DFT results

alpha-FeC$_2$O$_4$·2H$_2$O was studied in r2SCAN+U+rVV10, where its dE_g/dP equals -81.4 meV/GPa, its theoretical volumetric deformation potential of the energy gap equals 1.69 eV, its theoretical rate of change of the minimum vertical gap with the natural logarithm of volume equals 1.64 eV, its d(log moment)/d(log volume) equals 0.01 and its inverse volume compressibility equals 20.8 GPa.